DFT results

Compound & Symmetry & Functional & Bulk modulus [GPa] \\
\hline
C1 Cr1 Mo1 N1 & R3m & DFT (r2SCAN) & 303 \\
Pb1 Sr1 & Cmcm & PET-OMAD-S (machine-learned potential) & 27 \\